Calculations on the (100) surface of TaRuLi₂O₆ (Pc, no. 7) with r2SCAN (remark: may be polar) yield a surface energy of 1.02 J/m².
With r2SCAN, we obtain for the (20-1) surface of Cd₃LiRbS₄ (Cm, no. 8) a surface energy of 0.34 J/m².
Calculations on the (20-1) surface of Cr₅Se₆S₂ (C2/m, no. 12) with r2SCAN yield a surface energy of 0.50 J/m².
With r2SCAN, we obtain for the (100) surface of W₃In₂O₁₂ (Pm, no. 6) a surface energy of 0.38 J/m².